Computed values

r²SCAN run on FeAl (Imma) finished: Im ε_inter at ħω = 0.5 eV = 51, Im ε_inter at ħω = 0.75 eV = 42, Im ε_inter at ħω = 1 eV = 43, Im ε_inter at ħω = 1.25 eV = 31, Im ε_inter at ħω = 1.5 eV = 23, Im ε_inter at ħω = 2 eV = 15
r²SCAN run on HfZrZn (I4mm) finished: Im ε_inter at ħω = 0.5 eV = 25, Im ε_inter at ħω = 0.75 eV = 27, Im ε_inter at ħω = 1 eV = 29, Im ε_inter at ħω = 1.25 eV = 24, Im ε_inter at ħω = 1.5 eV = 21, Im ε_inter at ħω = 2 eV = 26
r²SCAN run on Sr3Zn4Al4 (I-43m) finished: Im ε_inter at ħω = 0.5 eV = 40, Im ε_inter at ħω = 0.75 eV = 46, Im ε_inter at ħω = 1 eV = 48, Im ε_inter at ħω = 1.25 eV = 26, Im ε_inter at ħω = 1.5 eV = 23, Im ε_inter at ħω = 2 eV = 22
r²SCAN run on La4Ag3Ga2 (P-3m1) finished: Im ε_inter at ħω = 3 eV = 9.2, Im ε_inter at ħω = 5 eV = 5.2
r²SCAN run on Au6In2Sb (P-3m1) finished: Im ε_inter at ħω = 3 eV = 7.6, Im ε_inter at ħω = 5 eV = 4.7
r2SCAN+rVV10 run on CaRhBi2 (Cmcm) finished: Im ε_inter at ħω = 0.5 eV = 55, Im ε_inter at ħω = 0.75 eV = 45, Im ε_inter at ħω = 1 eV = 24, Im ε_inter at ħω = 1.25 eV = 20, Im ε_inter at ħω = 1.5 eV = 18, Im ε_inter at ħω = 2 eV = 16
r²SCAN run on Y3PdAu2 (P4/mmm) finished: Im ε_inter at ħω = 3 eV = 5.6, Im ε_inter at ħω = 5 eV = 9.3
r²SCAN run on Pt2HfAl (P63/mmc) finished: Im ε_inter at ħω = 0.5 eV = 22, Im ε_inter at ħω = 0.75 eV = 16, Im ε_inter at ħω = 1 eV = 9.0, Im ε_inter at ħω = 1.25 eV = 8.4, Im ε_inter at ħω = 1.5 eV = 17, Im ε_inter at ħω = 2 eV = 12
r²SCAN run on BaCaPt2Sn2 (P-3m1) finished: Im ε_inter at ħω = 0.5 eV = 18, Im ε_inter at ħω = 0.75 eV = 16, Im ε_inter at ħω = 1 eV = 15, Im ε_inter at ħω = 1.25 eV = 18, Im ε_inter at ħω = 1.5 eV = 11, Im ε_inter at ħω = 2 eV = 8.0
r²SCAN run on Sr3Ag4Si2 (C2/m) finished: Im ε_inter at ħω = 0.5 eV = 67, Im ε_inter at ħω = 0.75 eV = 28, Im ε_inter at ħω = 1 eV = 23, Im ε_inter at ħω = 1.25 eV = 16, Im ε_inter at ħω = 1.5 eV = 20, Im ε_inter at ħω = 2 eV = 16
r²SCAN run on Hf3Ga2Al4 (C2/m) finished: Im ε_inter at ħω = 3 eV = 19, Im ε_inter at ħω = 5 eV = 11
r²SCAN run on BaAu2As2 (C2/m) finished: Im ε_inter at ħω = 0.5 eV = 22, Im ε_inter at ħω = 0.75 eV = 23, Im ε_inter at ħω = 1 eV = 24, Im ε_inter at ħω = 1.25 eV = 26, Im ε_inter at ħω = 1.5 eV = 22, Im ε_inter at ħω = 2 eV = 16